vdW-DF3-opt2 run on tantalum trisulfide (space group P21/m) finished: volume of the unit cell (8 atoms) = 143.4 Å³
r2SCAN run on Ta5Sb4 (space group I4/m) finished: cell volume V (18 atoms) = 379.1 Å³
r2SCAN+D3(BJ)-ATM run on AuGaSSe (space group P63mc) finished: cell volume (Z = 2) = 184.2 Å³, volume per atom = 23.02 Å³
r2SCAN run on Co2Pt3Ni3 (space group Pm) finished: unit-cell volume = 100.8 Å³, number of formula units Z = 1
r2SCAN run on Nb3Ru (space group P4/mmm) finished: volume of the conventional unit cell (Z = 1) = 66.84 Å³, volume per atom = 16.71 Å³
PET-OMat-S (machine-learned potential) run on ordered Sn0.5Ge0.25Si0.25 (space group Pmm2) finished: cell volume V = 115.4 Å³, number of atoms in the cell = 4
r2SCAN run on Ti5MoRu4 (space group P4/mmm) finished: cell volume = 146.8 Å³, number of formula units Z = 1, volume per atom = 14.68 Å³
r2SCAN run on Li3TaS4 (space group P-43m) finished: cell volume (Z = 1) = 223.5 Å³
r2SCAN run on Hf2WRu3Si3 (space group Amm2) finished: conventional cell volume = 268.8 Å³, number of formula units Z = 2
r2SCAN run on BaSn2Bi (space group P4/mmm) finished: unit-cell volume = 127.8 Å³, number of formula units Z = 1
PBEsol run on Ti4CoAl3 (space group Cm) finished: unit-cell volume (Z = 2) = 241.3 Å³
MACE-MPA-0 (machine-learned potential) run on CdGa2SiO6 (space group R3) finished: unit-cell volume (hexagonal axes) = 612.3 Å³, number of atoms in the cell = 60, volume per atom = 10.21 Å³
rigid-ion Morse (force field) run on Ca5ZnO6 (space group P2/m) finished: conventional cell volume = 154.8 Å³, number of atoms in the cell = 12
HSEsol run on rutile iridium oxide finished: unit cell volume (Z = 2) = 61.98 Å³
LDA run on GaAlAsSb (space group Pmc21) finished: unit cell volume = 202.4 Å³, number of formula units Z = 2
r2SCAN+rVV10 run on AgGaSnO2 (space group P1) finished: volume of the conventional unit cell (Z = 15) = 1076 Å³